Within SOGGA, Mn2Co3In intermetallic (P-3m1, No. 164) (remark: another spin order may be lower) is found to have a magnetic moment per formula unit of 8.08 μB. the copper manganese oxide CuMn2O3 (I4/mmm, No. 139) was studied in PBE (remark: another spin order may be lower), where its magnetic moment per formula unit equals 9.01 μB. V5Mo4Al (P4/mmm) was studied in r2SCAN, where its magnetic moment per formula unit equals 0.00 μB. Ir2SiO7 (P2221, No. 17) was studied in r²SCAN+rVV10 (remark: the magnetic order is undecided), where its magnetic moment per formula unit equals 0.18 μB.